Simulation summary

* tetragonal MgMnP in P4/nmm, tetragonal: DFT (r2SCAN) 11 component of the elastic stiffness tensor in Voigt notation 125 GPa, 12 component of the elastic stiffness tensor in Voigt notation 27.1 GPa, 13 component of the elastic stiffness tensor in Voigt notation 40.1 GPa, 33 component of the elastic stiffness tensor in Voigt notation 168 GPa, 44 component of the elastic stiffness tensor in Voigt notation 62.8 GPa, 66 component of the elastic stiffness tensor in Voigt notation 50.0 GPa
* tetragonal Lu₆Cu₂ZnAg₃ in I4mm, tetragonal: hybrid DFT (HSE06) calculated bandgap 0.0 eV